Calculated properties

Within r2SCAN+rVV10, La2SnO4 (space group C2/c, No. 15) is found to have a total spin moment of 0.00 μB per formula unit.
Within DFT-HSE06, FeO (space group I-4m2, No. 119) is found to have a total spin moment of 0.00 μB per formula unit.
Within v2-sregTM, Pu4BiAs3 (space group Pm-3m, No. 221) (remark: another spin order may be lower) is found to have a total spin moment of 19.96 μB per formula unit.
Ba2BiTaO6 (space group I4/m, No. 87) was studied in DFT-r2SCAN, where its total spin moment equals 0.00 μB per formula unit.
BaMnSb2 (space group I4/mmm) was studied in PBE0, where its total spin moment equals 0.00 μB per formula unit.
Within r2SCAN+D4, Pt3Te (space group I4/mmm, No. 139) is found to have a total spin moment of 0.00 μB per formula unit.
Fe4RhIr3 (space group Pmmm, No. 47) was studied in DFT-r2SCAN, where its total spin moment equals 0.00 μB per formula unit.
As2CuO4 (space group P4/ncc) was studied in mBEEF (remark: not the ground state), where its total spin moment equals 1.00 μB per formula unit.
Within DFT-HSE06, Na2S2O7 (space group P1, No. 1) is found to have a total spin moment of 0.00 μB per formula unit.
Within PBE+U, RuFeP6O18 (space group P-1, No. 2) (remark: another spin order may be lower) is found to have a total spin moment of 4.00 μB per formula unit.
Rh2O3 (space group Ia-3, No. 206) was studied in DFT-r2SCAN, where its total spin moment equals 0.00 μB per formula unit.
Within MS-B86bl, Cr2FeCo9N3 (space group P-3m1, No. 164) (remark: another spin order may be lower) is found to have a total spin moment of 22.74 μB per formula unit.